DFT results

At the r²SCAN+rVV10 level, NaIn₂AlF₆ [Fm3̄m] shows a total spin moment per formula unit of 0.00 μB.
At the r2SCAN level, Ce₃Al₄Si₆ [P3̄m1] (remark: the magnetic order is undecided) shows a total magnetic moment per formula unit of 3.15 μB.
According to r2SCAN, Ca₂Mg(CO₃)₃ [Pnma] has a magnetic moment of 0.00 μB/formula unit.
At the r²SCAN+rVV10 level, CsPt2Zn2 [I4/mmm] shows a magnetic moment of 0.00 μB per formula unit.
At the HSE06 level, ErLuNi2Ga4 [Amm2] (remark: another spin order may be lower) shows a total magnetic moment of 3.18 μB/formula unit.
According to r2SCAN, Ti₄VRh₃ [P4/mmm] has a net moment of 0.00 μB/formula unit.
At the vdW-DF-cx level, SrRuPb₂O₆ [P2₁/c] (remark: another spin order may be lower) shows a total magnetic moment per formula unit of 1.56 μB.
According to r2SCAN, Ni9AlGe2 [P4/mmm] (remark: the magnetic order is undecided) has a total magnetization per formula unit of 1.46 Bohr magnetons.
At the r²SCAN+rVV10 level, GeMoO₅ [P4/nmm] shows a magnetic moment per formula unit of 0.00 μB.
According to r²SCANh, Cs₂TiS₃ [Cmcm] has a magnetic moment of 0.00 μB per formula unit.
According to r2SCAN, Sc₄HfN₅ [R3̄m] has a total spin moment of 0.00 μB per formula unit.
At the PBE level, SrEu [Cmmm] shows a magnetic moment per formula unit of 0.00 μB.
According to r2SCAN, defect chalcopyrite zinc gallium sulfide has a net moment per formula unit of 0.00 μB.
According to r2SCAN, Li₂FeInO₄ [Amm2] has a magnetic moment of 0.00 μB per formula unit.
According to r²SCAN+rVV10, spinel magnesium scandium selenide has a total magnetic moment of 0.00 μB per formula unit.
According to BLYP, Y-124 (Y-124) has a net magnetic moment of 0.00 μB per formula unit.